| Crystal | Symmetry | Method | Remark | Result |
|---|---|---|---|---|
| NbGaBr6 | No. 148 | PET-MAD-S 1.6 (machine-learned potential) | - | cell volume V (hexagonal axes) 755.4 Å³; number of formula units Z 3; volume per atom 31.48 Å³ |
| TaNb2MoS8 | No. 187 | GFN1-xTB (tight binding) | doubtful: it relaxed to a cell whose proportions differ from the given one's by over 8% | cell volume V (Z = 1) 201.7 Å³; volume per atom 16.81 Å³ |
| Cu6InGe | No. 123 | r2SCAN | - | cell volume (Z = 1) 104.6 Å³; volume per atom 13.08 Å³ |
| Fe2Ni3 | No. 12 | r2SCAN | - | unit cell volume (Z = 2) 110.8 Å³ |
| Si2C2O | No. 166 | r2SCAN | - | unit cell volume (hexagonal axes, Z = 3) 151.2 Å³ |
| perovskite KZnF3 | - | PBEsol | - | unit cell volume 66.55 Å³; number of atoms in the cell 5 |
| LiCo2TeO6 | R3 | r²SCAN+U | - | unit cell volume (hexagonal axes, 30 atoms) 303.0 Å³; volume per atom 10.10 Å³ |
| TiPd2O6 | No. 162 | PBEsol | - | cell volume 92.78 Å³; number of formula units Z 1; volume per atom 10.31 Å³ |
| Fe2PdSn | I4/mmm | r2SCAN | - | cell volume (Z = 2) 120.1 Å³ |
| SiGe5N8 | No. 6 | PET-MAD-S 1.6 (machine-learned potential) | - | cell volume V 167.5 Å³; number of formula units Z 1 |
| Zn2InPS2 | No. 44 | r²SCAN+rVV10 | - | volume of the unit cell (Z = 2) 257.2 Å³; volume per atom 21.43 Å³ |
| In3Al3P5Sb | No. 156 | r2SCAN | - | conventional cell volume (12 atoms) 291.7 Å³ |
| Be2(BO3)Br | No. 146 | r²SCAN+rVV10 | - | unit cell volume (hexagonal axes, Z = 3) 295.1 Å³ |
| BiBr | No. 12 | rVV10 | - | cell volume (Z = 8) 568.3 Å³ |
| Heusler-type Mn3Si | - | AM05 | - | cell volume (Z = 4) 170.1 Å³; volume per atom 10.63 Å³ |
| LaSbO3 | No. 160 | r2SCAN | - | conventional cell volume (hexagonal axes, Z = 3) 308.8 Å³; volume per atom 20.59 Å³ |